Computed values

Compound	Space group	Case	Method	Bulk modulus K [GPa]	experiment
Y2ZrP3	P-3m1	-	MACE-MPA-0 (machine-learned potential)	103	-
FeNi12Sn3	P4/mmm	-	r²SCAN	191	-
Ba2LaWO6	C2/m	-	r2SCAN+U	131	-
ZrCo3B	Pm-3m	-	r²SCAN	192	-
Zn2SeS	R3m	-	r²SCAN	71	-
Ca2Pd4SnSb3	P-4m2	-	r²SCAN	85	-
ScRhO3	R3c	-	r2SCAN+rVV10	221	-
YZrCu2Sn2	P-6m2	-	PBEsol	98	-
MnAl2	Immm	NM calculation	r²SCAN	158	-
gamma-Y2Si2O7	-	-	r²SCAN	143	bulk modulus = 112 GPa (γ, ceramic)
Cr4GeSe8	R-3m	-	r²SCAN	44	-
Ga5P4As	I-4m2	-	PET-OMAD-S+D3(BJ) (machine-learned potential)	81	-
NH4LiBeF4	Pna21	-	r²SCAN	36	-
YRuIr	Imma	-	PBEsol	202	-
VGe2	Pnma	-	MACE-MPA-0 (machine-learned potential)	139	-
Cu2ZrAl	P63/mmc	-	r²SCAN	139	-